NiPdPt2Co2 (P4mm) (ε_biax = -1.5% in the (001) plane) was studied in PBEsol+DMFT, where its linear specific heat coefficient γ equals 98.88 mJ/(mol K²).
Within PBEsol+DMFT, NiV3Ti2 (R-3m) is found to have a linear specific heat coefficient γ of 16.422 mJ/(mol K²).
K3TlBr4 (Pm-3m) was studied in DFT (PBEsol), where its mean electronic dielectric constant ε∞ equals 3.295, its mean coefficient of linear thermal expansion at room temperature equals 38.32 ×10⁻⁶ K⁻¹, its Grüneisen γ(300 K) equals 1.667, its CP(T = 300 K) equals 208.00 J/(mol K), its entropy at 298.15 K equals 410.40 J/(mol K) and its long-wavelength index of refraction (isotropic average) equals 1.815.
Within PBEsol+DMFT, a (110)-oriented surface of InPdPtY (F-43m) (film 4.7 angstroms in thickness) is found to have a linear specific heat coefficient γ of 3.500 mJ/(mol K²).